Simulation summary

[PBE+U] Bi2Zn2MnO8 (P2_1/c, no. 14): unit cell volume (26 atoms) = 374.4 Å³, volume per atom = 14.40 Å³
[DFT-PBEsol] PbTi2 (Cmcm, no. 63): unit cell volume = 222.1 Å³, number of formula units Z = 4, volume per atom = 18.51 Å³
[r2SCAN+rVV10] SrYAgTe3 (Pnma): unit cell volume = 745.4 Å³, number of atoms in the cell = 24
[MACE-MPA-0 (machine-learned potential)] LaHfBiO6 (P312): unit cell volume = 138.9 Å³, number of atoms in the cell = 9